1. Al<sub>6</sub>N<sub>5</sub>P (P3m1): DFT (PBEsol) unit cell volume 140.9 Å³, number of atoms in the cell 12, volume per atom 11.74 Å³
2. KHf2S4 (P2/m): r2SCAN+rVV10 unit-cell volume 171.8 Å³, number of atoms in the cell 7
3. chalcopyrite BeCN<sub>2</sub>: DFT (r2SCAN) conventional cell volume 97.60 Å³, number of atoms in the cell 16, volume per atom 6.100 Å³
4. MoPt5Cu4 (P4/mmm): hybrid DFT (HSE06) cell volume V (10 atoms) 138.6 Å³
5. PtCoOSe (R3m): vdW-DF-C09 unit cell volume (hexagonal axes, 12 atoms) 164.8 Å³
6. Na<sub>2</sub>InBO<sub>4</sub> (I-4): DFT (PBEsol) cell volume V (16 atoms) 190.2 Å³
7. C<sub>16</sub>H<sub>12</sub>N<sub>2</sub>OS (P-1): r2SCAN+rVV10 cell volume 640.0 Å³, number of atoms in the cell 64
8. Rb<sub>2</sub>ZrCl<sub>2</sub>I<sub>4</sub> (C2/m): DFT (r2SCAN) conventional cell volume 697.9 Å³, number of atoms in the cell 18
9. CdGaON (P-3m1): DFT (r2SCAN) unit-cell volume 100.2 Å³, number of atoms in the cell 8
10. wurtzite InN: DFT (r2SCAN) unit-cell volume 62.36 Å³, number of atoms in the cell 4
11. NbRu3Si4 (R3): HISS cell volume (hexagonal axes, 24 atoms) 319.4 Å³
12. Rb<sub>2</sub>MnHgCl<sub>6</sub> (Fm-3m): MACE-MPA-0 (machine-learned potential) (remark: not the ground state) volume of the unit cell 1130 Å³, number of atoms in the cell 40
13. ordered W<sub>0.5</sub>Mo<sub>0.5</sub> (Cmme): DFT (LDA) conventional cell volume 122.7 Å³, number of atoms in the cell 8, volume per atom 15.33 Å³
14. MgZn<sub>2</sub>Te<sub>3</sub> (I-4m2): SevenNet-l3i5 (machine-learned potential) volume of the conventional unit cell (Z = 2) 374.7 Å³, volume per atom 31.23 Å³
15. Ba<sub>2</sub>NiSnO<sub>6</sub> (Fm-3m): DFT (r2SCAN) cell volume 514.4 Å³, number of formula units Z 4
16. MgCdZn<sub>2</sub>S<sub>4</sub> (I-42m): DFT (PBEsol) volume of the conventional unit cell 341.3 Å³, number of formula units Z 2, volume per atom 21.33 Å³